Computed values

PET-MAD-S 1.6 (machine-learned potential) run on TaNbW4 (C2/m) finished: cell volume V = 199.0 Å³, number of formula units Z = 2, volume per atom = 16.58 Å³
GGA-PBEsol run on zinc orthosilicate-III finished: cell volume V = 346.9 Å³, number of atoms in the cell = 28
SOGGA run on Sr2PdPtSb2 (Pc) finished: cell volume V = 311.2 Å³, number of formula units Z = 2
r2SCAN meta-GGA run on MgAu2SiSe4 (I-42m) finished: cell volume V (16 atoms) = 396.4 Å³, volume per atom = 24.78 Å³
SevenNet-l3i5 (machine-learned potential) run on Ca2F2O (Cmmm) finished: cell volume V (10 atoms) = 147.7 Å³
GGA-PBEsol run on Ni2GaSnAl (Cm) finished: cell volume V = 147.6 Å³, number of formula units Z = 2
GGA-PBEsol run on caesium hexachloroantimonate (R-3m) finished: cell volume V (hexagonal axes) = 782.7 Å³, number of formula units Z = 3, volume per atom = 32.61 Å³
r2SCAN meta-GGA run on Co2In4Sc3 (P-6) finished: cell volume V (Z = 1) = 172.3 Å³, volume per atom = 19.15 Å³
r2SCAN meta-GGA run on C5O10Rb4 (P2/m) finished: cell volume V = 310.3 Å³, number of formula units Z = 1
GGA-PBEsol run on LuMg3 (Fm-3m) finished: cell volume V = 371.5 Å³, number of formula units Z = 4
GGA-PBEsol run on Na6AsPS4Se4 (P1) finished: cell volume V (Z = 1) = 361.2 Å³
r2SCAN meta-GGA run on CsMg4Sb2O6F7 (P312) finished: cell volume V = 274.4 Å³, number of formula units Z = 1
SevenNet-l3i5 (machine-learned potential) run on FMgO4Ru (C2/m) finished: cell volume V (28 atoms) = 463.1 Å³
SevenNet-l3i5 (machine-learned potential) run on NiPt3Te4 (Fmmm) finished: cell volume V (32 atoms) = 834.9 Å³
optPBE-vdW run on AgLaO2 (R-3m) finished: cell volume V (hexagonal axes) = 238.1 Å³, number of atoms in the cell = 12, volume per atom = 19.84 Å³
r2SCAN meta-GGA run on antiperovskite Co3NPd finished: cell volume V (5 atoms) = 54.45 Å³
r2SCAN meta-GGA run on In4Lu3RhRu (P-6) finished: cell volume V (Z = 1) = 191.7 Å³
r²SCAN+rVV10 run on GaOSbSr (P63mc) finished: cell volume V (8 atoms) = 187.0 Å³, volume per atom = 23.37 Å³
PET-MAD-S 1.6+D3(BJ) (machine-learned potential) run on Ba2Ti2N3F3 (P-4m2) finished: cell volume V (10 atoms) = 136.1 Å³
SevenNet-0 (machine-learned potential) run on Ba2Nb3O9Pb (P4/mmm) finished: cell volume V = 212.6 Å³, number of atoms in the cell = 15
revTPSS run on hexagonal tungsten monocarbide finished: cell volume V (2 atoms) = 20.64 Å³
r2SCAN meta-GGA run on AgLi (R-3m) finished: cell volume V (hexagonal axes, 6 atoms) = 93.24 Å³
r2SCAN meta-GGA run on Cd3ZnS4 (Pmm2) finished: cell volume V = 190.3 Å³, number of atoms in the cell = 8
Stillinger-Weber (force field) run on Hg2SeTe (P3m1) finished: cell volume V = 123.3 Å³, number of formula units Z = 1, volume per atom = 30.84 Å³